At the r2SCAN level, Ca1 O6 Se1 Sn1 [P312] shows a unit-cell volume of 114.1 Å³ and a number of atoms in the cell of 9.
According to r2SCAN+U, O13 V6 [Cm] has a unit-cell volume (Z = 2) of 435.5 Å³.
At the SCAN level, CaPdSi [P4/nmm] shows a unit-cell volume of 121.4 Å³ and a number of formula units Z of 2.
According to r2SCAN+rVV10, C1 Sn3 [P3m1] has a unit-cell volume of 94.50 Å³ and a number of formula units Z of 1.
According to AM05, Ba1 Ge2 Ni1 Sn1 [I4mm] has a unit-cell volume (Z = 2) of 214.5 Å³.
According to r2SCAN, B1 O5 P1 Sr1 [P3<sub>1</sub>21] has a unit-cell volume of 278.4 Å³ and a number of formula units Z of 3.
According to SevenNet-l3i5 (machine-learned potential), La1 O1 S1 [Cmce] has a unit-cell volume (24 atoms) of 471.7 Å³.
According to r2SCAN, Pb3 Tl3 Y2 [Pmmm] has a unit-cell volume of 221.2 Å³, a number of atoms in the cell of 8 and a volume per atom of 27.65 Å³.
At the r2SCAN level, C3 Ge4 Si1 [P3m1] shows a unit-cell volume (8 atoms) of 116.9 Å³ and a volume per atom of 14.61 Å³.
At the r2SCAN level, Al1 C1 O1 Y1 [R-3m] shows a unit-cell volume (hexagonal axes, 24 atoms) of 320.4 Å³ and a volume per atom of 13.35 Å³.
At the MACE-MPA-0+D3(BJ) (machine-learned potential) level, O4 Si1 Zr1 [P-4m2] shows a unit-cell volume of 62.08 Å³ and a number of formula units Z of 1.
At the PET-OMat-S (machine-learned potential) level, Ga1 P1 [Pa-3] shows a unit-cell volume of 307.5 Å³ and a number of atoms in the cell of 16.